DFT results

Task: estimate the PBEsol, quasi-harmonic to first order, at constant pressure, with the electrons' part, if any result for zircon-type YAsO4 (space group I41/amd).
Answer: heat capacity at constant pressure at 300 K by PBEsol 111.6 J/(mol K)
In the lab, YAsO4 (I41/amd) shows a heat capacity of 120.75 J/(mol K) (single crystal, 298.15 K).

Q: What does PBEsol, quasi-harmonic to first order, at constant pressure, with the electrons' part, if any give for full-Heusler Mn2TiSi?
A: The heat capacity at constant pressure at 300 K by PBEsol is 90.4 J/(mol K).

Q: What does PBEsol, quasi-harmonic to first order, at constant pressure, with the electrons' part, if any give for epsilon-iron monosilicide (FeSi) (space group P2_13, no. 198)?
A: The heat capacity at constant pressure at 300 K by PBEsol is 43.0 J/(mol K).
Experiment gives FeSi (P213) a heat capacity of 11.4 cal/(mol K) (298 K).

Task: estimate the PBEsol, quasi-harmonic to first order, at constant pressure, with the electrons' part, if any result for chalcopyrite CuAlS2 (space group I-42d).
Answer: heat capacity at constant pressure at 300 K by PBEsol 87.2 J/(mol K)

Task: estimate the PBEsol, quasi-harmonic to first order, at constant pressure, with the electrons' part, if any result for Fe3Ni2 (space group I4/mmm).
Answer: heat capacity at constant pressure at 300 K by PBEsol 118.0 J/(mol K)

Q: What does PBEsol, quasi-harmonic to first order, at constant pressure, with the electrons' part, if any give for CuAu-I-type MnPd?
A: The heat capacity at constant pressure at 300 K by PBEsol is 48.2 J/(mol K).

Task: estimate the PBEsol, quasi-harmonic to first order, at constant pressure, with the electrons' part, if any result for tetragonal BaZnSbF (space group P4/nmm, no. 129).
Answer: heat capacity at constant pressure at 300 K by PBEsol 98.4 J/(mol K)

Q: What does PBEsol, quasi-harmonic to first order, at constant pressure, with the electrons' part, if any give for tetragonal KNa4Ca4(AsO4)4F (space group I-4, no. 82)?
A: The heat capacity at constant pressure at 300 K by PBEsol is 612 J/(mol K).